{"compound": "Fe2Pt", "space_group": "P-3m1", "method": "PBEsol+SOC", "remark": "another spin order may be lower", "magnetic moment [μB per formula unit]": 6.04}
{"compound": "Pd3Ge2O5", "space_group": "C2/m", "method": "DFT-r2SCAN", "remark": "the magnetic order is undecided", "magnetic moment [μB per formula unit]": 0.5}
{"compound": "Cs4Pb3P4S15", "space_group": "P1", "method": "DFT-r2SCAN", "magnetic moment [μB per formula unit]": 0.00}
{"compound": "CsIrS2", "space_group": "R-3m", "method": "DFT-r2SCAN", "magnetic moment [μB per formula unit]": 0.00}
{"compound": "TiCrS2", "space_group": "P-3m1", "method": "BLYP", "remark": "other calculations of this phase find no net moment", "magnetic moment [μB per formula unit]": 3.81}
{"compound": "Li5TaO5", "space_group": "C2/m", "method": "DFT-r2SCAN", "magnetic moment [μB per formula unit]": 0.00}
{"compound": "BaMg2Al2", "space_group": "I4/mmm", "method": "DFT-r2SCAN", "magnetic moment [μB per formula unit]": 0.00}
{"compound": "Cs2AgScF6", "space_group": "Fm-3m", "method": "DFT-r2SCAN", "magnetic moment [μB per formula unit]": 0.00}